First-principles data

According to PBEsol, tetragonal Co1 Fe1 Ni4 Pt6 [I4/mmm, #139] has a volume of the unit cell of 310.6 Å³ and a number of atoms in the cell of 24. According to r2SCAN, Zr3Ti2Ag [P4/mmm] has a volume of the unit cell (Z = 1) of 121.1 Å³. At the mBEEF level, orthorhombic Al2 Pt1 Rh1 [Cmmm, #65] shows a volume of the unit cell of 108.1 Å³ and a number of formula units Z of 2. At the r²SCAN+U level, monoclinic Li4 Mn2 O10 Si3 [C2/c, #15] shows a volume of the unit cell (76 atoms) of 839.0 Å³. At the PBEsol level, Ti2W2CrMoCo10 [Imm2] shows a volume of the unit cell of 372.2 Å³ and a number of formula units Z of 2. According to r2SCAN, rhombohedral As7 Ga5 In2 [R3m, #160] has a volume of the unit cell (hexagonal axes, 42 atoms) of 1023 Å³ and a volume per atom of 24.36 Å³. According to PBE, rhombohedral Pb2 S1 Se1 [R3̄m, #166] has a volume of the unit cell (hexagonal axes) of 342.5 Å³ and a number of formula units Z of 3. According to r2SCAN, orthorhombic Si4 Ti1 V1 [F222, #22] has a volume of the unit cell (Z = 4) of 317.2 Å³. According to PBEsol, B2 TiPd has a volume of the unit cell (Z = 1) of 30.73 Å³. At the r²SCAN+rVV10 level, monoclinic Ca2 O6 Pt1 Ti1 [P2₁/c, #14] shows a volume of the unit cell (20 atoms) of 224.8 Å³ and a volume per atom of 11.24 Å³. According to PBEsol, SrHBr [P4/nmm] has a volume of the unit cell (6 atoms) of 125.0 Å³ and a volume per atom of 20.83 Å³. According to r2SCAN, SrAlBO4 [P63] has a volume of the unit cell of 164.9 Å³, a number of formula units Z of 2 and a volume per atom of 11.78 Å³. At the r2SCAN level, orthorhombic Ba2 Mg1 Rh2 [Immm, #71] shows a volume of the unit cell (Z = 2) of 259.0 Å³. According to r²SCAN+D3(BJ), triclinic arsenic monoxide [P1̄, #2] has a volume of the unit cell of 62.84 Å³, a number of formula units Z of 2 and a volume per atom of 15.71 Å³. According to rVV10, rhombohedral Hf3 S5 Se1 [R3, #146] has a volume of the unit cell (hexagonal axes) of 628.9 Å³ and a number of formula units Z of 3. At the PBEsol level, Rb12IClBr10 [C2/m] shows a volume of the unit cell of 1637 Å³ and a number of atoms in the cell of 48. At the SG4 level, monoclinic Al7 Ru1 [P2/m, #10] shows a volume of the unit cell (8 atoms) of 122.0 Å³. According to r²SCAN+rVV10, triclinic Pt1 S4 Sc2 [P1̄, #2] has a volume of the unit cell of 142.4 Å³, a number of atoms in the cell of 7 and a volume per atom of 20.34 Å³. At the r²SCANh level, tetragonal Mo1 O4 Y1 [I4₁/a, #88] shows a volume of the unit cell of 295.7 Å³ and a number of atoms in the cell of 24. According to PBEsol, H-phase Ti₂AlN has a volume of the unit cell (Z = 2) of 103.0 Å³ and a volume per atom of 12.87 Å³. At the MEAM (force field) level, rhombohedral Fe1 Mn1 Ni2 [R3m, #160] shows a volume of the unit cell (hexagonal axes, Z = 3) of 138.5 Å³. At the SevenNet-l3i5 (machine-learned potential) level, rhombohedral Ag1 F4 La1 [R3̄m, #166] shows a volume of the unit cell (hexagonal axes) of 307.6 Å³ and a number of formula units Z of 3. At the GFN1-xTB (tight binding) level, zinc-blende InP [F-43m] shows a volume of the unit cell of 213.3 Å³ and a number of atoms in the cell of 8. According to MACE-MPA-0 (machine-learned potential), tetragonal Cu1 Mn7 O8 [P4/mmm, #123] (remark: not the ground state) has a volume of the unit cell of 183.1 Å³ and a number of atoms in the cell of 16. At the PBEsol level, tetragonal K1 Na1 Po1 [P4/nmm, #129] shows a volume of the unit cell (Z = 2) of 218.7 Å³ and a volume per atom of 36.45 Å³. According to PBEsol, tetragonal Ag1 Rb1 Se1 [P4/nmm, #129] has a volume of the unit cell of 162.2 Å³ and a number of formula units Z of 2. According to HSE06, indium antimonide-I has a volume of the unit cell (8 atoms) of 280.6 Å³. According to r2SCAN, hexagonal Al23 V4 [P6₃/mmc, #194] has a volume of the unit cell (Z = 2) of 851.2 Å³. At the r2SCAN level, BaZn2InSn [I-4m2] shows a volume of the unit cell (10 atoms) of 252.6 Å³. At the r2SCAN level, hexagonal Hf2 N2 S1 [P6₃/mmc, #194] shows a volume of the unit cell (10 atoms) of 142.0 Å³. At the PET-OMAD-S+D3(BJ) (machine-learned potential) level, monoclinic Al2 Ga4 N5 P1 [C2, #5] shows a volume of the unit cell of 291.7 Å³ and a number of atoms in the cell of 24. At the r2SCAN level, cubic Cu1 Li2 Zn1 [Fm3̄m, #225] shows a volume of the unit cell (16 atoms) of 211.0 Å³.